Simulation summary

ThMn12-type YFe₁₂ (No. 139) | r²SCAN | Fermi-level density of states 0.63 per eV per atom
BaPt2Al5 (Immm) | r²SCAN | Fermi-level density of states 0.27 per eV per atom